Calculated properties

Task: estimate the HSE12s result for NiZnAs [P4/nmm].
Answer: calculated band gap 0.00 eV

Task: estimate the hybrid DFT (HSE06) result for Au₃GeP₇ [P2₁/m].
Answer: mean free path above which phonons carry half of the heat at 300 K (Boltzmann transport, HSE06) 43.1 nm and HSE06-BTE ratio of four-phonon to total scattering for heat-conducting modes at T = 300 K 12.2 %

Q: What does PBEsol+D3(BJ) give for CuF₃ [C2/m] (ε_biax = -2.4% in the (001) plane, all other strains zero)?
A: The calculated band gap is 0.63 eV.

Q: What does DFT (r2SCAN) give for a (0001)-oriented hexagonal V₂N surface (terminated by a half layer of N over 3 V)?
A: The isotropic surface stress f (tensile positive) is 0.0 N/m.